Q: What does DFT-r2SCAN give for the (100) surface of monoclinic CdHgO2 [C2/m] (top layer O, then HgCd)?
A: The surface energy σ is 0.46 J/m^2.

Task: estimate the DFT-r2SCAN result for the (131) surface of monoclinic Nb6C5 [C2/m].
Answer: surface energy σ 1.90 J/m^2

Task: estimate the r²SCAN+rVV10 result for the (101) surface of tetragonal CuLa2Sb4 [P-4m2].
Answer: surface energy σ 0.90 J/m^2

Q: What does DFT-r2SCAN give for the (0001) surface of rhombohedral AlBe4Pt [R-3m] (another termination)?
A: The surface energy σ is 1.65 J/m^2.

Task: estimate the DFT-r2SCAN result for the (11-20) surface of hexagonal Br2INa [P63/mmc] (4.6-Å-thick slab).
Answer: surface energy σ 0.09 J/m^2

Task: estimate the DFT-r2SCAN result for the (11-3) surface of triclinic CeHf7O16 [P-1] (top layer 4 O, then 4 O and 3 O).
Answer: surface energy σ 1.16 J/m^2

Q: What does DFT-r2SCAN give for the (001) surface of baddeleyite-type O2Ti [P21/c]?
A: The surface energy σ is 1.11 J/m^2.
As measured, O2Ti (rutile, P42/mnm) has a mean surface energy of 2.2 J/m² (calorimetry).

Q: What does r²SCAN+rVV10 give for the (001) surface of ZrSe3 [P21/m]?
A: The surface energy σ is 0.17 J/m^2.

Q: What does r²SCAN+rVV10 give for the (221) surface of cubic CaCd3S4 [P-43m]?
A: The surface energy σ is 0.72 J/m^2.

Q: What does r²SCAN+rVV10 give for the (10-1) surface of monoclinic Se3Ti [P21/m] (top layer Se, then 2 Se)?
A: The surface energy σ is 0.27 J/m^2.

Task: estimate the r²SCAN+rVV10 result for the (110) surface of orthorhombic K2S2Se [Cmc21].
Answer: surface energy σ 0.32 J/m^2

Q: What does r²SCAN+U give for the (110) surface of triclinic Ca3HMn4NaO23Si8 [P1] (remark: may be polar)?
A: The surface energy σ is 0.88 J/m^2.